DFT results

| formula | symmetry | method | remark | result |
|---|---|---|---|---|
| Ga3Mn5SnTi | Pm | r2SCAN+rVV10 | - | total magnetic moment 15.31 μB per formula unit |
| Co2O6Te | P42/mnm | r2SCAN+U+rVV10 | - | net magnetic moment per f.u. 0.00 μ_B |
| CCaF4Y2 | R-3m | HSE | - | total magnetic moment 0.00 μB per formula unit |
| Fe2Pd6Ag | C2/m | r²SCAN | - | net magnetic moment per f.u. 8.23 μ_B |
| As2SiV4 | I4/mcm | r²SCAN | - | net magnetic moment 0.00 μB per formula unit |
| Al2Co2FeIr2Ti | P-4m2 | r²SCAN | - | net moment 6.0 μB/formula unit |
| Cd2O9Re2 | P1 | r²SCAN | - | net moment per formula unit 0.00 μB |
| Ce3Li4Sn4 | Immm | r²SCAN | - | net magnetic moment 0.00 μB/formula unit |
| Mn5O16Pb3V2 | P-3m1 | r2SCAN+U | - | magnetic moment 19.00 μB per formula unit |
| LiP | P21/c | r²SCAN | - | net moment per formula unit 0.00 μB |
| CoHfNiSi2 | I-4m2 | GGA-PBEsol | other calculations of this phase find no net moment | magnetic moment per formula unit 0.77 μB |
| Ag2BaMnO4 | I222 | GGA-PBEsol | another spin order may be lower | total spin moment 3.00 μB/formula unit |
| Cs2UOCl5 | I4mm | r2SCAN+U | - | magnetic moment per formula unit 1.00 μB |
| GePb3Tm5 | P63/mcm | GGA-PBEsol | 4f moments left out | net magnetic moment 0.00 μB per formula unit |
| BSe3Tl | Cc | r2SCAN+rVV10 | - | magnetic moment 0.00 μB/formula unit |
| alpha-CrHO2 | R3m | r2SCAN+rVV10 | - | total magnetic moment 0.00 μB/formula unit |